{"formula": "InGaAsSb", "sg": "P3m1", "xc": "PET-MAD-S 1.6 (machine-learned potential)", "unit-cell volume [Å³]": 115.2, "number of formula units Z": 1}
{"formula": "HfTi3In4", "sg": "Pmma", "xc": "DFT-r2SCAN", "volume of the conventional unit cell [Å³]": 318.1, "number of formula units Z": 2}
{"formula": "SnTl2Se2O8", "sg": "R-3m", "xc": "SevenNet-l3i5 (machine-learned potential)", "unit cell volume (hexagonal axes, Z = 3) [Å³]": 694.9}
{"formula": "ZnPSe2S", "sg": "P-1", "xc": "HSE06+D3(BJ)", "conventional cell volume [Å³]": 207.3, "number of formula units Z": 2, "volume per atom [Å³]": 20.73}
{"formula": "lithium indium disulfide (LiInS2)", "sg": "Pna21", "xc": "DFT-PBE", "cell volume (Z = 4) [Å³]": 374.9}
{"formula": "ZrNiCu4", "sg": "F-43m", "xc": "DFT-r2SCAN", "volume of the unit cell [Å³]": 311.1, "number of formula units Z": 4, "volume per atom [Å³]": 12.96}
{"formula": "PtNiSi3", "sg": "Pnma", "xc": "DFT-PBE", "volume of the conventional unit cell (Z = 4) [Å³]": 292.2}
{"formula": "2H-silver aluminium oxide", "xc": "DFT-r2SCAN", "unit-cell volume (Z = 2) [Å³]": 87.98}